DFT results

calcite-type aluminum orthoborate, temp. 600 K / r²SCAN / cubic forces at classical thermal displacements percent of harmonic: 16 / four phonon percent of heat carrying phonons scattering: 7 / tunnelling percent of conductivity: 5
strontium nitrate (Pa-3), interstitial O (O(i)), in equilibrium with the host's decomposition products / r²SCAN with HSE06 band edges / formation energy with Fermi level at valence band top (charge +1): 1.21 eV / formation energy with Fermi level at valence band top (charge 0): 2.95 eV / formation energy with Fermi level at valence band top (charge -1): 6.66 eV / formation energy with Fermi level at valence band top (charge -2): 10.98 eV
6R-lead iodide / r²SCAN shifted to the HSE06 gap + spin-orbit coupling / theoretical onset above band gap: 0.05 eV / onset of direct absorption at 10 per μm: 2.69 eV / direct absorption at 589 nm: 0.79 per μm / efficiency of an ideal solar cell 0.5 μm thick by direct absorption: 19.4 %
MoBO3 (R-3c) / r²SCAN+U / theoretical least direct gap: 3.82 eV / theoretical band gap with spin-orbit coupling: 3.51 eV
KHI2 (Immm) / r²SCANh / electronic permittivity: 3.06 / lowest optical vibration at Γ: 46 cm⁻¹ / highest vibration at Γ, with the longitudinal shift: 1187 cm⁻¹
α-quartz silica, Li interstitial defect adjacent to an Al atom occupying a Si lattice site (Li(i)–Al(Si)) / HSE (remark: some electrons of Al_Si–Li_i(-2) may be the host's own; the host may rearrange around Li_i(-1)) / binding energy (positive if they attract) (Al_Si(-1) + Li_i(-1) → Al_Si–Li_i(-2)): -0.47 eV
GaSiCN (P3m1) / HSE / theoretical band gap: 4.1 eV
MgBeTe2 (Pmn21) / r²SCAN and r²SCAN+rVV10 (remark: signs depend on the cell's orientation) / ions' part of the Pockels coefficient (r23): 0.34 pm/V / ions' part of the Pockels coefficient (r42): 0.58 pm/V / ions' part of the Pockels coefficient (r33): -0.38 pm/V / ions' part of the Pockels coefficient (r13): -0.86 pm/V / ions' part of the Pockels coefficient (r51): -0.86 pm/V
CeAuGeH (P4/nmm) / HSE / theoretical band gap: 0.0 eV
CdIrF6 (R-3) / DFT-LDA / volume: 12 Å³/atom
BeZnSi2As4 (I-4) / r²SCAN (remark: signs depend on the cell's orientation) / piezoelectric stress coefficient (e14): 0.13 C/m² / piezoelectric stress coefficient (e15): 0.00 C/m² / piezoelectric stress coefficient (e31): 0.02 C/m² / piezoelectric stress coefficient (e36): 0.15 C/m²
La2ZrIrP2O2 (P-4m2) / r²SCAN / states at Fermi level with spin-orbit coupling: 0.18 per eV per atom / cohesive energy with spin-orbit coupling: 6.32 eV/atom
Mg3MoN4 (Pmn21), Mo on the Mg site (MoMg), 4b site (0.25, 0.33, 0.5), in equilibrium with the compound's decomposition products / r²SCAN with HSE06 band edges / formation energy with Fermi level at valence band top (charge +4): -3.23 eV / formation energy with Fermi level at valence band top (charge +3): -2.42 eV / formation energy with Fermi level at valence band top (charge +2): -0.96 eV / formation energy with Fermi level at valence band top (charge +1): 1.20 eV / formation energy with Fermi level at valence band top (charge 0): 4.19 eV / formation energy with Fermi level at valence band top (charge -1): 8.00 eV
Sc3IrGe2 (Pnma) / r²SCAN / formation energy: -0.9 eV/atom
CsAu2As (Cmcm) / M06-HF / theoretical band gap: 5.9 eV
ZnIn2VO6 (P1), temp. 600 K / r²SCAN+U / lattice thermal conductivity within one 100 nm grain (a): 2.4 W/(m K) / lattice thermal conductivity within one 100 nm grain (b): 2.4 W/(m K) / lattice thermal conductivity within one 100 nm grain (c): 2.3 W/(m K)
BaAg2Se2 (I41/amd) / r²SCAN+rVV10 / electron density of states mass: 0.76 m_e / effective density of conduction states at 300 K: 1.7e+19 per cm³ / distance to the next conduction band: 0.00 eV / hole mass: 0.70 m_e / hole density of states mass: 1.8 m_e / effective density of valence states at 300 K: 5.9e+19 per cm³
SnO monolayer supported on W(110) / r²SCAN+rVV10 (remark: the sheet didn't stay whole) / unrelaxed work of separation: 1.814 J/m² / spacing: 2.583 Å / work function of the contact: 5.005 eV / change of vacuum level on adding the sheet: -1.008 eV
InGaTe3 (P21/c) / HSE / theoretical least direct gap: 1.20 eV / theoretical band gap with spin-orbit coupling: 0.98 eV / theoretical least direct gap with spin-orbit coupling: 0.98 eV
KMgSb (P4/nmm) / GGA-PBEsol / formation energy: -0.6 eV/atom
Mo2P3 (P-6m2) / r²SCAN / bulk modulus: 180 GPa
SrTcO3 (Cmc21) / HSE / magnetic moment: 0.0 μB/atom
Sc3CoAl3Si2 (P-62m) / r²SCAN / formation energy: -0.7 eV/atom
Ni2Pt6Al (C2/m) / r²SCAN / quadrupole coupling size (Al): 6.40 MHz / highest NQR line (Al): 1.83 MHz